Computed values

Calculations on the (11-20) surface plane of UPd₂Al₃ (space group P6/mmm, No. 191) with r²SCAN yield a surface energy γ of 1.65 J m-2.

With r²SCAN, we obtain for the (110) surface plane of YTaB₄ (space group Pbam, No. 55) a surface energy γ of 2.56 J m-2.

With r²SCAN, we obtain for the (01-12) surface plane of Ca₂Rh₃Ge (space group R-3m, No. 166) a surface energy γ of 1.34 J m-2.

With r²SCAN, we obtain for the (105) surface plane of TiW₂MnFe₅Al₃ (space group I-4m2, No. 119) (no spin) (remark: may be polar) a surface energy γ of 3.74 J m-2.

Calculations on the (111) surface plane of CsW(O₂)F₅ (space group C2, No. 5) with r2SCAN+rVV10 yield a surface energy γ of 0.21 J m-2.

Calculations on the (10-1) surface plane of Rb₄Fe₂O₅ (space group C2/c, No. 15) (Rb termination above half a layer of O and Rb₂Fe₂O₃) with r2SCAN+U yield a surface energy γ of 0.32 J m-2.

Calculations on the (11-20) surface plane of K₂BaMo₂O₈ (space group R3m, No. 160) with r2SCAN+rVV10 yield a surface energy γ of 0.53 J m-2.

Calculations on the (100) surface plane of TaW (space group P4/nmm, No. 129) (TaW termination above TaW) with r²SCAN yield a surface energy γ of 3.69 J m-2.